Crystal; Symmetry; Theory; Remark; Result
triclinic RhGeF6; P-1; hybrid DFT (HSE06); the magnetic order is undecided; "maximum magnetic moment on an individual atom 0.71 μB; magnetic polarization J 0.11 T; energy of the lowest non-ferromagnetic order relative to the ferromagnetic state 0.0 meV per magnetic atom"
CePt; Cmcm; DFT (r2SCAN); One compound that might be among its lowest competing phases, Ce5Pt4 (structure by analogy, space group Pnma, with 36 atoms in its primitive cell), went uncalculated, so the energy above the hull may be too low; E above hull 0.0 meV per atom